Simulation summary

Q: What does r²SCAN give for Pb2MgF6 (lead magnesium fluoride) (No. 69)?
A: The cell volume V (36 atoms) is 481.8 Å³.

Task: estimate the MEAM (force field) result for Ni.
Answer: volume of the unit cell (4 atoms) 43.67 Å³

Q: What does r2SCAN+rVV10 give for Y2ScN3 (yttrium scandium nitride) (No. 164)?
A: The conventional cell volume is 80.82 Å³ and the number of formula units Z is 1.

Q: What does HSE give for AgGaSe2 (P42/m)?
A: The cell volume V (8 atoms) is 276.0 Å³.

Task: estimate the LAK result for B27-BTi.
Answer: unit-cell volume (8 atoms) 86.32 Å³

Task: estimate the r²SCAN result for tetragonal zircon BiO4V.
Answer: conventional cell volume 343.4 Å³ and number of atoms in the cell 24

Task: estimate the rev-vdW-DF2 result for AsIn4P3 (No. 156).
Answer: volume of the conventional unit cell 217.7 Å³ and number of formula units Z 1

Q: What does rev-vdW-DF2 give for AlB2In3N6 (No. 38)?
A: The unit cell volume is 365.7 Å³, the number of formula units Z is 2 and the volume per atom is 15.24 Å³.

Task: estimate the PBEsol+U result for VAlS3 (vanadium aluminum sulfide) (No. 155).
Answer: unit cell volume (hexagonal axes, 30 atoms) 522.0 Å³ and volume per atom 17.40 Å³

Q: What does r²SCAN give for LiNbOsSi (lithium niobium osmium silicide) (No. 216)?
A: The cell volume (Z = 4) is 221.0 Å³.

Q: What does BLYP give for eta-Ni2OTi4?
A: The volume of the conventional unit cell is 1503 Å³ and the number of formula units Z is 16.

Q: What does r2SCAN+rVV10 give for Ba3ScSb3 (barium scandium antimonide) (No. 161)?
A: The cell volume (hexagonal axes, Z = 6) is 1490 Å³.

Q: What does r2SCAN+rVV10 give for the Li-Co-Ga compound Li2Co2Ga3 (No. 139)?
A: The volume of the conventional unit cell is 185.1 Å³ and the number of formula units Z is 2.

Q: What does GGA-PBEsol give for InWO3 (Pm-3m)?
A: The volume of the unit cell (Z = 1) is 62.18 Å³ and the volume per atom is 12.44 Å³.

Task: estimate the optB88-vdW result for WSnTeSe3 (C2/m).
Answer: volume of the conventional unit cell 702.1 Å³, number of atoms in the cell 24 and volume per atom 29.25 Å³

Q: What does GFN1-xTB (tight binding) give for CGe3PbSi3 (No. 25)?
A: The unit-cell volume is 171.1 Å³ and the number of atoms in the cell is 8.

Task: estimate the SevenNet-l3i5+D3(BJ) (machine-learned potential) result for Sr2TiSnO6 (strontium titanium tin oxide) (No. 87).
Answer: cell volume V (Z = 2) 254.7 Å³

Q: What does PET-MAD-S 1.6 (machine-learned potential) give for AgGa2Zn5 (I4/mmm)?
A: The unit cell volume is 245.2 Å³ and the number of atoms in the cell is 16.

Q: What does vdW-DF3-opt2 give for the Hf-W-In compound Hf2WIn (No. 123)?
A: The unit cell volume (4 atoms) is 78.67 Å³.

Q: What does r²SCAN give for GeTe (No. 216)?
A: The cell volume V (8 atoms) is 301.7 Å³.

Task: estimate the GGA-PBEsol result for Ge5SiSn2 (No. 6).
Answer: unit-cell volume 403.0 Å³, number of atoms in the cell 16 and volume per atom 25.19 Å³

Q: What does r²SCAN give for CaCrB4 (calcium chromium boride) (No. 65)?
A: The cell volume is 239.8 Å³ and the number of formula units Z is 4.

Q: What does HISS give for the Ba-Sr-Pd-Pt compound Ba4Sr6PdPt (No. 12)?
A: The unit cell volume is 1254 Å³ and the number of atoms in the cell is 24.

Q: What does PET-OMat-S (machine-learned potential) give for the Ag-In compound Ag3In (No. 194)?
A: The conventional cell volume is 152.0 Å³ and the number of atoms in the cell is 8.